Computed values

1. Ga4AlP5 (space group R3m): GGA-PBE unit cell volume (hexagonal axes) 626.0 Å³, number of formula units Z 3
2. Ca₄Sr (space group I4/m): GGA-PBEsol unit cell volume (10 atoms) 426.8 Å³
3. AlCu₂TeSe₂ (space group Cmc2₁): MACE-MPA-0 (machine-learned potential) unit cell volume 574.2 Å³, number of formula units Z 4
4. FeTi₂ (space group I4/mcm): GGA-PBEsol unit cell volume (12 atoms) 172.6 Å³
5. Rh₂SrS₆ (space group P3̄1m): WC unit cell volume (9 atoms) 177.7 Å³
6. epsilon-FeSi: r²SCAN unit cell volume 87.84 Å³, number of atoms in the cell 8, volume per atom 10.98 Å³
7. Cd5S4Se (space group R3m): r²SCAN unit cell volume (hexagonal axes) 783.5 Å³, number of formula units Z 3
8. AuRuIr₂Ca₂ (space group C2/m): vdW-DF-cx unit cell volume (Z = 2) 218.1 Å³
9. Ni₂SrGe (space group R3̄m): r²SCAN unit cell volume (hexagonal axes, Z = 3) 228.4 Å³
10. CuAu₂Mg₃ (space group Cmmm): HSEsol unit cell volume (12 atoms) 199.4 Å³
11. MnCdTe₂ (space group P3m1): GGA-PBE (remark: not the ground state) unit cell volume 135.3 Å³, number of atoms in the cell 4
12. Hg5S4Se (space group R3m): Stillinger-Weber (force field) unit cell volume (hexagonal axes) 770.5 Å³, number of atoms in the cell 30, volume per atom 25.68 Å³
13. cubic ZrO: r²SCAN+rVV10 unit cell volume 94.96 Å³, number of atoms in the cell 8, volume per atom 11.87 Å³
14. CaMgGe3 (space group Pmn21): r²SCAN+D3(BJ) unit cell volume 240.6 Å³, number of formula units Z 2
15. Rh₁₂V₃Zr (space group Im3̄m): r²SCAN unit cell volume (32 atoms) 445.8 Å³
16. CuPd₄Ba₂Sb₃ (space group P4̄m2): r²SCAN unit cell volume (10 atoms) 233.4 Å³, volume per atom 23.34 Å³
17. SnPbTe₂ (space group R3̄m): AM05 unit cell volume (hexagonal axes) 389.5 Å³, number of formula units Z 3
18. RbCaN₆Br (space group Cmmm): r²SCAN unit cell volume 446.2 Å³, number of formula units Z 2
19. InAuSc (space group F4̄3m): PET-OMAD-S (machine-learned potential) unit cell volume 269.1 Å³, number of atoms in the cell 12
20. AuCaLa₃ (space group Pm3̄m): r²SCAN unit cell volume 208.8 Å³, number of formula units Z 1, volume per atom 41.75 Å³
21. ZnAuPt₂Sr₄ (space group P6̄m2): r²SCAN unit cell volume (Z = 1) 275.6 Å³, volume per atom 34.45 Å³
22. SnGe₂C₂Si₇ (space group Cm): PET-OMat-S (machine-learned potential) unit cell volume 429.0 Å³, number of formula units Z 2, volume per atom 17.88 Å³
23. Rh₃ZnO₆ (space group Cmmm): r²SCAN unit cell volume (Z = 2) 218.6 Å³
24. MoNbHf₄C₄N₂ (space group C2): PET-MAD-S 1.6 (machine-learned potential) unit cell volume 277.2 Å³, number of atoms in the cell 24